{"compound": "LaYIn6", "space_group": "P4/mmm, #123", "method": "r2SCAN with the coupling to phonons", "Sommerfeld coefficient γ in r2SCAN, with any correction for spin-orbit coupling [mJ/(mol K²)]": 14.87}
{"compound": "Ti3Mo3B4", "space_group": "Amm2, #38", "method": "r2SCAN", "resistivity times mean free path along worst axis [×10⁻¹⁶ Ω m²]": 23.3}
{"compound": "SrCaTe2", "space_group": "R-3m, #166", "method": "r2SCAN+rVV10", "electron density of states mass [m_e]": 0.93, "effective density of conduction states at 300 K [per cm³]": 2.3e+19, "distance to the next conduction band [eV]": 2.09, "hole mass [m_e]": 0.63, "hole density of states mass [m_e]": 0.93, "effective density of valence states at 300 K [per cm³]": 2.2e+19}
{"compound": "PtO2", "space_group": "R-3m, #166", "method": "r2SCAN+rVV10", "energy above hull [meV/atom]": 116, "cohesive energy [eV/atom]": 4.50, "density [g/cm³]": 9.32, "formation energy with spin-orbit coupling [eV/atom]": -0.582, "measured": "PtO2 (phase not stated): density 10200 kg/m³, or 10.2 g/cm³ (298 K), formation enthalpy -133.98 kJ/mol (298 K)"}
{"compound": "Sm", "space_group": "Fm-3m, #225", "method": "PBEsol", "energy to lift an f electron into the empty bands, in the Hubbard-I limit [eV]": 5.3}
{"compound": "SrPtAgGe2", "space_group": "I-4m2, #119", "method": "r2SCAN", "lowest optical phonon at the zone centre (negative if imaginary) [cm⁻¹]": 28.99}
{"compound": "La6Au5Sn", "space_group": "Cmmm, #65", "method": "r2SCAN", "field gradient Vzz (Sn) [×10²¹ V/m²]": -4.27, "field gradient's asymmetry (Sn)": 0.39}
{"compound": "TiRuP", "space_group": "Pnma", "method": "r2SCAN", "states at the Fermi level [per eV per atom]": 0.72}
{"compound": "double perovskite La2MgGeO6", "system": "Li_Mg, growth conditions giving the lowest defect formation energy", "method": "r2SCAN with HSE06 band edges", "remark": "further charges may be stable", "formation energy with Fermi level in mid gap [eV]": -0.75}
{"compound": "Pd2PtSn4", "space_group": "R-3m, #166", "method": "r2SCAN", "theoretical band gap [eV]": 0.00}
{"compound": "pyrite-type PdAs2", "method": "r2SCAN", "remark": "without LO-TO splitting", "highest zone-center phonon [cm-1]": 267}
{"compound": "ReFeB2", "space_group": "Amm2, #38", "method": "r2SCAN", "volume [Å³/atom]": 9.1}
{"compound": "AgBiOSe", "space_group": "P4/nmm", "method": "r2SCAN", "magnetic moment [μB/atom]": 0.00}
{"compound": "PtTe", "space_group": "Cmcm, #63", "method": "r2SCAN", "elastic constant (C11) [GPa]": 236, "elastic constant (C12) [GPa]": 53.9, "elastic constant (C13) [GPa]": 73.1, "elastic constant (C22) [GPa]": 107, "elastic constant (C23) [GPa]": 86.7, "elastic constant (C33) [GPa]": 118}
{"compound": "FePt2Ni8", "space_group": "C2/m", "system": "(100) surface, 18.5 Å film", "method": "EAM (force field)", "surface energy [J/m2]": 2.97}
{"compound": "Fm-3m Al(110) on Pm-3m KMgF3(110), fit 3", "method": "r2SCAN+rVV10", "shortest distance across [Å]": 1.82, "interface dipole [eV]": 0.955}